tetragonal Au$_{3}$Cu$_{4}$Ge [P4/mmm, tetragonal] by r²SCAN => energy above hull 57 meV/atom, cohesive energy 3.70 eV/atom, states at Fermi level 0.29 per eV per atom, unenhanced Sommerfeld coefficient 5.36 mJ/(mol K²), density 13.23 g/cm³, formation energy with spin-orbit coupling 0.004 eV/atom
CaCuAuGa2 [I-4m2] by r²SCAN => energy above hull 77 meV/atom, cohesive energy 3.46 eV/atom, states at Fermi level 0.42 per eV per atom, unenhanced Sommerfeld coefficient 4.95 mJ/(mol K²), density 7.70 g/cm³, formation energy with spin-orbit coupling -0.460 eV/atom